rVV10 run on Zr3SSe5 in P3m1, at 2 GPa finished: average volume per atom = 24.3 Å^3/atom
r2SCAN run on ScInTe3 in Cc, As substituting for Te (next to 1 In and 2 Sc), 1 in 18 (remark: doubtful: it includes the strain energy of another functional's geometry) finished: substitution energy E_sub = 1.48 eV
r2SCAN run on CaRhF6 in C2/m, monoclinic finished: formation energy relative to the convex hull = 7 meV atom⁻¹, cohesion energy = 4.26 eV atom⁻¹, calculated density = 3.31 g/cc
r2SCAN run on Ag2CuAsS4 in I-4 finished: vibrational free energy at 50 K = 32 meV atom⁻¹, vibrational free energy at 100 K = 26 meV atom⁻¹, vibrational free energy at 200 K = 3 meV atom⁻¹, vibrational free energy at 298 K = -30 meV atom⁻¹, vibrational free energy at 600 K = -174 meV atom⁻¹, vibrational free energy at 1000 K = -423 meV atom⁻¹
r2SCAN run on CuMgBi in C2/m finished: average volume per atom = 24.2 Å^3/atom
r2SCAN run on NiPt2Cd in P4/mmm, tetragonal (remark: the magnetic order is undecided) finished: maximum local magnetic moment = 0.90 Bohr magnetons, Js = 0.23 T, absolute value of the spin polarization at EF = 46 %, E(lowest non-FM order) − E(FM) = 3 meV per magnetic atom
r2SCAN+SOC run on Pt2PdGe4 in R-3m, rhombohedral, (11-20) face, 6.0 Å thick film (remark: doubtful: it includes the strain energy of another functional's geometry) finished: surface energy per unit area = 0.97 J m⁻²
PBEsol run on BaLuTe2H in P4/mmm finished: harmonic mean of the directional hole effective masses = 0.336 mₑ, isotropic shear modulus μ (Hill approximation) = 26.99 GPa, Young's modulus (Voigt–Reuss–Hill average) = 67.40 GPa, stiffness matrix element C11 = 116.7 GPa, stiffness matrix element C12 = 23.72 GPa